Simulation summary

Y3Ni2In4 (P-6) | r2SCAN | C11 139 GPa | C12 43.7 GPa | C13 68.6 GPa | C33 102 GPa | C44 69.2 GPa